Calculated properties

At the vdW-DF-cx level, Se4 Tl2 Zn1 in P1, no. 1 shows a volumetric mass density of 7.29 g/cc and a signed distance to the hull of all other phases (positive above) of 96 meV/atom. At the r2SCAN level, Ag1 Cd1 in Pmma, no. 51 shows a volumetric mass density of 9.77 g/cc, a signed distance to the hull of all other phases (positive above) of -9 meV/atom, a cohesive energy of 2.04 eV per atom and a density of states at the Fermi level of 0.26 per eV per atom. At the PBE level, NaCuAs in P63/mmc shows a volumetric mass density of 4.26 g/cc, a signed distance to the hull of all other phases (positive above) of 67 meV/atom, a cohesive energy of 2.74 eV per atom and a density of states at the Fermi level of 0.71 per eV per atom. At the rev-vdW-DF2 level, Cu2 Na1 S2 in Pnnm, no. 58 shows a volumetric mass density of 3.90 g/cc, a signed distance to the hull of all other phases (positive above) of 46 meV/atom and a density of states at the Fermi level of 0.47 per eV per atom. At the r2SCAN level, Cs1 N2 in I4/mmm, no. 139 shows a volumetric mass density of 3.447 g/cc, a ⟨d$_{NN}$⟩ of 1.794 Å, a lattice constant a of 4.609 Å, a c-axis lattice parameter of 7.297 Å and an average first-shell bond length around the N site of 1.155 Å. At the vdW-DF3-opt2 level, As1 I1 Te1 in P6$_{3}$mc, no. 186 shows a volumetric mass density of 5.78 g/cc and a signed distance to the hull of all other phases (positive above) of -40 meV/atom. According to r2SCAN, Cs5 Gd1 O4 in Cm, no. 8 has a volumetric mass density of 5.05 g/cc, a signed distance to the hull of all other phases (positive above) of -4 meV/atom and a cohesive energy of 3.68 eV per atom. At the r2SCAN level, Rh6 Si4 Ti1 in P-6m2, no. 187 shows a volumetric mass density of 8.47 g/cc, a cohesive energy of 5.94 eV per atom and a density of states at the Fermi level of 0.42 per eV per atom. According to r2SCAN, α-NaHg has a volumetric mass density of 7.45 g/cc, a signed distance to the hull of all other phases (positive above) of -26 meV/atom and a density of states at the Fermi level of 0.37 per eV per atom. According to r2SCAN, Co1 Mg1 O3 in R-3, no. 148 has a volumetric mass density of 4.67 g/cc, a signed distance to the hull of all other phases (positive above) of 52 meV/atom and a cohesive energy of 4.83 eV per atom. According to r2SCAN+rVV10, Cl2 Li1 S1 Sb1 in Cmcm, no. 63 has a volumetric mass density of 3.54 g/cc and a cohesive energy of 3.23 eV per atom. At the PBE level, L10 TiRh shows a volumetric mass density of 8.35 g/cc, a signed distance to the hull of all other phases (positive above) of 8 meV/atom, a cohesive energy of 6.24 eV per atom and a density of states at the Fermi level of 1.35 per eV per atom. Experimentally, TiRh (phase not stated) has a density of 8.31 g/cm³. According to r2SCAN+U, CeMgF6 in P21/c has a volumetric mass density of 3.53 g/cc and a signed distance to the hull of all other phases (positive above) of 39 meV/atom. At the r2SCAN+U level, Fe1 Nd1 O5 Ra2 in P2$_{1}$/c, no. 14 shows a volumetric mass density of 7.39 g/cc and a signed distance to the hull of all other phases (positive above) of -10 meV/atom. At the r2SCAN+rVV10 level, Cl6 Cu1 Fe1 K2 in P2$_{1}$, no. 4 shows a volumetric mass density of 2.99 g/cc, a signed distance to the hull of all other phases (positive above) of 12 meV/atom, a cohesive energy of 3.42 eV per atom and a density of states at the Fermi level of 0.75 per eV per atom. According to r2SCAN+rVV10, Br1 Cl1 O1 W1 in C2/m, no. 12 has a volumetric mass density of 6.52 g/cc, a signed distance to the hull of all other phases (positive above) of 0 meV/atom, a cohesive energy of 4.86 eV per atom and a density of states at the Fermi level of 0.26 per eV per atom. According to r2SCAN, Al1 Co3 U2 in P6$_{3}$/mmc, no. 194 has a volumetric mass density of 12.91 g/cc, a signed distance to the hull of all other phases (positive above) of 51 meV/atom, a cohesive energy of 5.00 eV per atom and a density of states at the Fermi level of 1.02 per eV per atom. When Al1 Co3 U2 (P63/mmc) is measured, the density is 12.97 g/cm³ (MgZn2 type, X-ray density). According to r2SCAN+U+rVV10, MnNbI4Cl2 in C2 has a volumetric mass density of 4.50 g/cc and a signed distance to the hull of all other phases (positive above) of 54 meV/atom. According to r2SCAN, Be1 Li1 Pt2 in Fm-3m, no. 225 has a volumetric mass density of 14.51 g/cc, a cohesive energy of 4.91 eV per atom and a density of states at the Fermi level of 0.22 per eV per atom. According to r2SCAN, C3 Ca2 Li2 O9 in R32, no. 155 has a volumetric mass density of 2.43 g/cc, a signed distance to the hull of all other phases (positive above) of 36 meV/atom and a cohesive energy of 5.73 eV per atom. At the PBE level, Li8MgGe in R-3m shows a volumetric mass density of 1.42 g/cc, a signed distance to the hull of all other phases (positive above) of 23 meV/atom, a cohesive energy of 1.96 eV per atom and a density of states at the Fermi level of 0.32 per eV per atom. According to r2SCAN, Hf2 Ir1 Mn1 in R-3m, no. 166 has a volumetric mass density of 14.30 g/cc, a cohesive energy of 6.33 eV per atom and a density of states at the Fermi level of 0.54 per eV per atom. According to r2SCAN, H4 Mo1 Ti1 in P4/mmm, no. 123 has a volumetric mass density of 5.78 g/cc, a signed distance to the hull of all other phases (positive above) of 10 meV/atom, a cohesive energy of 3.54 eV per atom and a density of states at the Fermi level of 0.43 per eV per atom. At the r2SCAN level, Ca1 F6 Mn2 in C2/c, no. 15 shows a volumetric mass density of 4.03 g/cc, a signed distance to the hull of all other phases (positive above) of 34 meV/atom and a cohesive energy of 4.84 eV per atom.